Computed values

Compound & Symmetry & Functional & Result \\
\hline
Ga$_7$Ir$_2$Mg$_3$ & C2/c & r²SCAN & energy above hull 6 meV/atom; cohesive energy 3.67 eV/atom; states at Fermi level 0.34 per eV per atom; unenhanced Sommerfeld coefficient 9.6 mJ/(mol K²); density 7.49 g/cm³; formation energy with spin-orbit coupling -0.393 eV/atom \\
Cu3AlTe4 & P-43m & r²SCAN & energy above hull 56 meV/atom; cohesive energy 3.25 eV/atom; states at Fermi level 0.65 per eV per atom; unenhanced Sommerfeld coefficient 12.32 mJ/(mol K²); density 6.10 g/cm³; formation energy with spin-orbit coupling -0.200 eV/atom \\
Al$_{12}$Mg$_{16}$S & R3m & r²SCAN & energy above hull 103 meV/atom; cohesive energy 2.56 eV/atom; states at Fermi level 0.34 per eV per atom; unenhanced Sommerfeld coefficient 23.2 mJ/(mol K²); density 2.16 g/cm³ \\
Ca3NiSi3 & C2/m & r²SCAN & energy above hull 47 meV/atom; cohesive energy 4.12 eV/atom; states at Fermi level 0.40 per eV per atom; unenhanced Sommerfeld coefficient 6.65 mJ/(mol K²); density 2.98 g/cm³ \\
Au$_8$Mn$_2$Mg & C2/m & r²SCAN & energy above hull 20 meV/atom; cohesive energy 3.53 eV/atom; states at Fermi level 0.29 per eV per atom; unenhanced Sommerfeld coefficient 7.5 mJ/(mol K²); density 15.14 g/cm³; formation energy with spin-orbit coupling -0.307 eV/atom \\
Nb$_4$TaBa$_2$O$_9$ & P4/mmm & r²SCAN & energy above hull 0.0 meV/atom; cohesive energy 6.80 eV/atom; states at Fermi level 0.14 per eV per atom; unenhanced Sommerfeld coefficient 5.1 mJ/(mol K²); density 7.54 g/cm³; formation energy with spin-orbit coupling -2.843 eV/atom \\
Ga$_5$PtLa$_2$ & Cmcm & r²SCAN & energy above hull 88 meV/atom; cohesive energy 4.26 eV/atom; states at Fermi level 0.31 per eV per atom; unenhanced Sommerfeld coefficient 5.76 mJ/(mol K²); density 7.94 g/cm³; formation energy with spin-orbit coupling -0.790 eV/atom \\
YLi$_2$Rb$_3$F$_9$ & P-3m1 & r²SCAN & energy above hull 63 meV/atom; cohesive energy 4.35 eV/atom; states at Fermi level 0.25 per eV per atom; unenhanced Sommerfeld coefficient 8.8 mJ/(mol K²); density 3.90 g/cm³ \\
Ag$_2$Hf$_3$Mg$_2$ & Cmmm & r²SCAN & energy above hull 91 meV/atom; cohesive energy 4.07 eV/atom; states at Fermi level 0.70 per eV per atom; unenhanced Sommerfeld coefficient 11.55 mJ/(mol K²); density 9.10 g/cm³; formation energy with spin-orbit coupling -0.030 eV/atom \\
MgCuAg14 & Amm2 & r²SCAN & energy above hull 30 meV/atom; cohesive energy 2.86 eV/atom; states at Fermi level 0.29 per eV per atom; unenhanced Sommerfeld coefficient 11.0 mJ/(mol K²); density 9.75 g/cm³ \\
NiCo$_2$Mo & I4/mmm & r²SCAN & energy above hull 119 meV/atom; cohesive energy 4.84 eV/atom; states at Fermi level 0.53 per eV per atom; unenhanced Sommerfeld coefficient 5.00 mJ/(mol K²); density 9.40 g/cm³ \\
PaCa$_2$NaSe$_4$ & P2/m & r2SCAN+rVV10 & energy above hull 45 meV/atom; cohesive energy 4.79 eV/atom; states at Fermi level 0.16 per eV per atom; unenhanced Sommerfeld coefficient 3.04 mJ/(mol K²); density 5.26 g/cm³; formation energy with spin-orbit coupling -1.878 eV/atom \\
NbI$_5$Br & Cm & r2SCAN+rVV10 & energy above hull 118 meV/atom; cohesive energy 2.63 eV/atom; states at Fermi level 0.08 per eV per atom; unenhanced Sommerfeld coefficient 1.33 mJ/(mol K²); density 4.33 g/cm³; formation energy with spin-orbit coupling -0.412 eV/atom \\
PdRhCa$_2$ & P4/mmm & r²SCAN & energy above hull 77 meV/atom; cohesive energy 3.91 eV/atom; states at Fermi level 0.36 per eV per atom; unenhanced Sommerfeld coefficient 3.40 mJ/(mol K²); density 5.89 g/cm³ \\
Sr10CuFe4O20 & I4/m & r2SCAN+U & energy above hull 3 meV/atom; states at Fermi level 0.06 per eV per atom; unenhanced Sommerfeld coefficient 5.2 mJ/(mol K²); density 5.36 g/cm³ \\
In$_2$Ag$_8$Cu & C2/m & r²SCAN & energy above hull 56 meV/atom; cohesive energy 2.86 eV/atom; states at Fermi level 0.27 per eV per atom; unenhanced Sommerfeld coefficient 7.0 mJ/(mol K²); density 9.88 g/cm³ \\